Calculated properties

HSE06+D3 run on spodumene (AlLiSi₂O₆) finished: volume of the conventional unit cell = 380.8 Å³, number of formula units Z = 4
DFT (r2SCAN) run on Y4ZrSi (C2/m) finished: unit-cell volume (48 atoms) = 1346 Å³
DFT (r2SCAN) run on Au₂O (Imma) finished: unit-cell volume = 209.7 Å³, number of atoms in the cell = 12
DFT-PBE run on Ag₂Pd₂Y₃Li (R-3m) finished: unit cell volume (hexagonal axes) = 561.9 Å³, number of formula units Z = 3
DFT-PBEsol run on Ni₆PdIr₂Mn₃ (Pmm2) finished: cell volume V (12 atoms) = 141.7 Å³
DFT (r2SCAN) run on CaSrCs₂I₆ (Fm-3m) finished: unit cell volume = 2003 Å³, number of formula units Z = 4
DFT (r2SCAN) run on SnMg₂GeN₄ (Pc) finished: cell volume = 204.8 Å³, number of formula units Z = 2
r2SCAN+rVV10 run on C₂O₂Cl₂ (Pbca) finished: conventional cell volume (24 atoms) = 416.9 Å³, volume per atom = 17.37 Å³
DFT-PBEsol run on Cd₄S₂SeTe (P3m1) finished: unit cell volume (8 atoms) = 222.9 Å³, volume per atom = 27.86 Å³
DFT-PBEsol run on RbYS2 (R-3m) finished: volume of the conventional unit cell (hexagonal axes, 12 atoms) = 316.9 Å³
MACE-MPA-0 (machine-learned potential) run on PdK₂S₂ (Cmc2₁) finished: volume of the conventional unit cell (20 atoms) = 514.2 Å³, volume per atom = 25.71 Å³
DFT-PBEsol run on Fe₃Ti₂Zr (P4/mmm) finished: unit-cell volume = 80.11 Å³, number of formula units Z = 1, volume per atom = 13.35 Å³